Simulation summary

Q: What does SCAN+rVV10 give for SrRu₃Ga₂ (P6/mmm)?
A: The magnetic moment is 2.76 μB per formula unit.

Task: estimate the r²SCAN result for CrNiSi₂ (P3̄m1).
Answer: total magnetic moment 0.00 μB per formula unit

Q: What does r2SCAN+rVV10 give for Cs₂SBr₄ (P4/mmm)?
A: The net magnetic moment is 0.00 μB/formula unit.

Task: estimate the r²SCAN result for Sc₂Sn₂O₇ (Pmmn).
Answer: net moment 0.00 μB per formula unit

Q: What does vdW-DF-cx give for ZnMnF₆ (P312) (remark: another spin order may be lower)?
A: The magnetic moment is 3.00 μB/formula unit.

Q: What does r2SCAN+rVV10 give for Na2ReBr6 (R-3)?
A: The magnetic moment per formula unit is 0.00 μB.

Q: What does r2SCAN+U give for NaHg2TiF6 (C2)?
A: The net magnetic moment is 0.00 μB/formula unit.

Q: What does r²SCAN give for Ca2RuSbO7 (Imma)?
A: The magnetic moment per formula unit is 0.00 μB.

Q: What does r²SCAN give for LiYbSn (P63/mmc)?
A: The magnetic moment per formula unit is 0.00 μB.

Task: estimate the r²SCAN result for WRh₂Zn (Fm3̄m) (remark: the magnetic order is undecided).
Answer: total magnetic moment per formula unit 1.01 μB

Q: What does r²SCAN give for TmCuTe₂ (P3m1) (remark: 4f moments left out)?
A: The total magnetic moment is 0.00 μB/formula unit.

Q: What does r²SCAN give for B₆AsN₄ (P3̄)?
A: The net moment is 0.00 μB per formula unit.

Q: What does r²SCAN give for TlCrS₂ (R3m)?
A: The net moment is 0.00 μB/formula unit.

Q: What does r2SCAN+U give for Na2FeF6 (I4/mmm)?
A: The magnetic moment is 4.00 μB/formula unit.

Q: What does HSE12s give for CrPd6Au2 (C2/m) (remark: not the ground state)?
A: The magnetic moment is 3.45 μB per formula unit.

Q: What does LDA give for TaVGe (P6̄2m)?
A: The net moment is 0.81 μB per formula unit.

Q: What does r²SCAN give for CuVO₃ (C2/m)?
A: The net magnetic moment is 0.00 μB per formula unit.

Task: estimate the r²SCAN result for MnNiRhSn (F4̄3m).
Answer: magnetic moment 5.0 μB per formula unit

Task: estimate the r2SCAN+U result for Cr(BF₄)F₂ (P2₁/m) (remark: the magnetic order is undecided).
Answer: total magnetic moment 3.00 μB per formula unit

Q: What does GGA-PBEsol give for T2-W₅SiB₂?
A: The magnetic moment per formula unit is 0.00 μB.

Task: estimate the BEEF-vdW result for Rb₂NaFeH₆ (P3̄m1) (remark: another spin order may be lower).
Answer: net moment per formula unit 1.0 μB

Task: estimate the GGA-PBEsol result for HfNbCrN₃ (C2/m) (remark: not the ground state).
Answer: magnetic moment per formula unit 2.02 μB

Task: estimate the r²SCAN result for NiNbO3 (R-3c) (remark: another spin order may be lower).
Answer: net magnetic moment 1.0 μB/formula unit

Q: What does GGA-PBEsol give for Co₅AlCu (I4mm) (remark: another spin order may be lower)?
A: The magnetic moment is 6.46 μB per formula unit.

Task: estimate the GGA-PBEsol result for MnBC (P-6m2) (remark: another spin order may be lower).
Answer: magnetic moment 3.51 μB per formula unit

Task: estimate the r²SCAN result for benitoite-type KZnP₃O₉.
Answer: magnetic moment 0.00 μB per formula unit

Q: What does HSEsol give for SrCu₁₆Be₇SnSi₇Te₃₂ (P4̄2m)?
A: The total spin moment is 0.00 μB/formula unit.

Q: What does r²SCAN give for Pr₃Cu₄Sn₄ (Immm) (remark: 4f moments left out)?
A: The total magnetic moment is 0.00 μB per formula unit.

Q: What does r²SCAN give for CuNbO₄ (I4₁md)?
A: The total spin moment is 0.00 μB/formula unit.

Task: estimate the r2SCAN+U result for Na₇Pr₁₆MnRu₇SiO₄₈ (P1̄) (remark: 4f moments left out; the magnetic order is undecided).
Answer: magnetic moment per formula unit 2.00 μB

Task: estimate the r2SCAN+rVV10 result for Na₂Ce₂USe₆ (C2/m).
Answer: net moment 2.00 μB per formula unit

Q: What does r2SCAN+U give for YMnO₂(BO₃) (P3c1) (remark: the magnetic order is undecided)?
A: The net magnetic moment per formula unit is 3.00 μB.